Al3Ga2YN6 (Cm); PBE; volume of the unit cell (Z = 2): 291.7 Å³
VCrRbCl6 (P312); PBEsol; cell volume (Z = 1): 244.2 Å³
Cs4Ni6AuPb2 (R-3m); PBE; conventional cell volume (hexagonal axes, 39 atoms): 1092 Å³
AuNa3H4O4 (Cm); PBEsol; unit cell volume: 244.5 Å³; number of atoms in the cell: 24
Sn3La2 (P4/mbm); r2SCAN; cell volume: 308.1 Å³; number of atoms in the cell: 10; volume per atom: 30.81 Å³
Cu2PSe4F (C2); r2SCAN+rVV10; cell volume V: 753.9 Å³; number of formula units Z: 4
ScGa2AlO6 (R3); MACE-MPA-0 (machine-learned potential); cell volume (hexagonal axes, Z = 3): 303.5 Å³
wolframite indium orthotantalate; revTPSS; cell volume V (Z = 2): 146.5 Å³
Ga3In5N4As4 (R3m); r2SCAN; volume of the unit cell (hexagonal axes): 944.0 Å³; number of formula units Z: 3
Ti2PbBaO6 (Amm2); r2SCAN; volume of the unit cell: 255.4 Å³; number of atoms in the cell: 20; volume per atom: 12.77 Å³
Al4AgMgBa2 (C2/m); HSE06; cell volume V (16 atoms): 457.8 Å³; volume per atom: 28.61 Å³
WTa3In3KO12 (R-3m); r2SCAN; cell volume V (hexagonal axes, Z = 3): 883.2 Å³; volume per atom: 14.72 Å³
TlSr2RhNb2O9 (P-3m1); r2SCAN; conventional cell volume: 192.3 Å³; number of atoms in the cell: 15
Tb6FeBi2 (P-62m); r2SCAN+rVV10; unit-cell volume: 250.9 Å³; number of formula units Z: 1
Ag2LaLiP2 (P-3m1); HSE06; cell volume (Z = 1): 112.6 Å³
ZnScRbBrCl5 (P1); PBEsol; unit-cell volume (Z = 1): 264.7 Å³
KZn2Po2 (C2/m); r2SCAN; unit cell volume: 731.0 Å³; number of formula units Z: 4
HgBaNaSb (F-43m); LDA; volume of the conventional unit cell (Z = 4): 477.4 Å³
Al6TlZr6C9Sb2 (P-3m1); r2SCAN+rVV10; conventional cell volume: 350.6 Å³; number of formula units Z: 1
ZrSeS (P-3m1); r2SCAN+rVV10; unit-cell volume: 145.3 Å³; number of atoms in the cell: 6; volume per atom: 24.21 Å³
NiTi2O2(PO4)2 (P21/c); r2SCAN+U; volume of the conventional unit cell (30 atoms): 345.6 Å³
ordered Ga0.5Al0.5P (P-4m2); PBEsol; unit cell volume (4 atoms): 81.16 Å³
Sn2Ca2SiP (P4mm); mBEEF; volume of the unit cell (6 atoms): 161.2 Å³
AgCSO3F3 (silver(I) triflate) (R-3); r2SCAN+rVV10; cell volume (hexagonal axes, Z = 6): 746.3 Å³